MgIrIn (space group Fddd, orthorhombic)
functional: r²SCAN
Re(ε) at 633 nm: -0.38
ε2 at 633 nm: 8.9

Sc2Te2S (space group R-3m)
functional: HSE06+D3
calculated minimum direct band gap: 1.619 eV

MgRh5 (space group R32, rhombohedral)
functional: r²SCAN
lowest ω_opt(Γ) (< 0 if imaginary): 101.1 cm^-1

a-Ge26Sn5Se69
functional: r2SCAN+rVV10
remark: a learned potential made the glass
density ρ: 4.328 g/cm3
Young's modulus E: 16.536 GPa
⟨CN⟩: 2.600
average bond length: 2.409 Å
ΔE_form: -0.201 eV atom⁻¹

Ag2SnSbS4 (space group Pmn21)
functional: HSE06
calculated bandgap: 0.00 eV

MnOCl3 (space group P42/mnm, tetragonal)
functional: HSE06
calculated minimum vertical gap between the valence and conduction bands: 0.64 eV

amorphous 72HfO2-22Al2O3-6.1ZrO2 (mol%)
functional: r2SCAN with HSE06's shift
remark: a learned potential made the glass
calculated Tauc gap: 5.402 eV
RI at 633 nm: 1.977

CdI2-type zirconium(IV) selenide, Ta substitutional on Zr
functional: r2SCAN+rVV10 with HSE06 band edges
no. of unpaired e⁻ (charge +1): 0.00
no. of unpaired e⁻ (charge 0): 1

Cu2GeO3 (space group Imm2, orthorhombic)
functional: HSE06 with spin–orbit coupling
Seebeck coefficient at zero doping and T = 900 K: -644 uV/K

Ca3YPt4 (space group I4/mmm, tetragonal), neutral antisite Ca on the Y sublattice, 32-atom cell, from the pure elements
functional: PET-OMat-S (machine-learned potential)
E_form: 0.89 eV

YMgGe (space group I4/mmm, tetragonal)
functional: r²SCAN
shear modulus G: 55.6 GPa
elastic modulus: 132 GPa
ν: 0.19
density ρ: 4.63 g/cm3
modulus of hydrostatic compression: 70.8 GPa
universal anisotropy index A^U: 0.33

Heusler FeCo2Ga
functional: HISS
remark: doubtful
lowest ω_opt(Γ) (< 0 if imaginary): 204.2 cm^-1